Calculated properties

Crystal	Symmetry	Theory	Volume of the unit cell [Å³]	Number of formula units Z
ZnCd3S4	No. 215	MACE-MPA-0 (machine-learned potential)	196.9	1